compound	symmetry	case	method	remark	result
CrTiSi3C5	P3m1	-1% biaxial strain in the (0001) plane	HSE06	-	calculated bandgap 0.85 eV
CoSbS3	Pnma	Co-on-Sb antisite (Co_Sb)	r2SCAN with HSE06 band edges	-	(1-/0) thermodynamic transition level above the valence band edge 0.50 eV; (1-/0) thermodynamic transition level below the conduction band edge 0.55 eV; (2-/1-) thermodynamic transition level above the valence band edge 0.72 eV; (2-/1-) thermodynamic transition level below the conduction band edge 0.33 eV
a-InSiWOx (In:Si:W = 73:14:13)	-	-	r2SCAN+rVV10	a learned potential made the glass	Cahill-Pohl minimum thermal conductivity at 300 K 0.86 W/mK; high-temperature limit of the Cahill-Pohl minimum thermal conductivity 0.95 W/mK; v_L 4.69 km s⁻¹; v_T 2.40 km s⁻¹
In2TeSe	R3m	-	r2SCAN+rVV10	-	density 5.56 g/cm^3; energy relative to the most stable decomposition products 19 meV atom⁻¹; cohesive energy 3.15 eV atom⁻¹
MnBe5Te6	Cm	-	SCAN+rVV10	-	magnetic moment per atom 0.42 Bohr magnetons per atom
half-Heusler ZrNiGe	-	+3% biaxial strain in the (001) plane, other dimensions held	SG4	-	lowest ω_opt(Γ) (< 0 if imaginary) 189.5 cm^-1
Ba6PtP2	C2/m	-	r2SCAN+rVV10	-	cohesive energy 3.83 eV atom⁻¹; density 4.14 g/cm^3; DFT+SOC formation energy -0.866 eV atom⁻¹
K2Ag2PuTe4	C2/m	-	r2SCAN+rVV10	-	electron effective mass for density of states calculations 6.0 mₑ; electron effective density of states (Nc) at 300 K 3.7e+20 per cm³; energy separation to the next conduction band of the same spin 0.01 eV; effective mass of holes 0.99 mₑ; m_dh* 1.4 mₑ; effective density of states in the valence band at 300 K 4.3e+19 per cm³